Computed values

r²SCAN predicts that monoclinic CsNaCeO3 in P21/m has a mh* (9° from a*) of 2.2 m_e, a b-axis hole effective mass of 8.9 m_e and a hole effective mass at 9° from the c axis of 10 m_e.
HSEsol predicts that Ir2Al3 in I4/mmm has a wavenumber of the lowest-lying optical phonon at the Brillouin zone centre (negative if imaginary) of 116.5 cm⁻¹.
SOGGA gives orthorhombic In3GaAs2P2 in Pmm2 a theoretical band gap of 0.28 eV.
r2SCAN+rVV10 predicts that RbTiCl5 in Imm2 has a hole effective mass along a of 2.0 m_e, a b-axis hole effective mass of 4.1 m_e and a hole mass parallel to the c-axis of 11 m_e.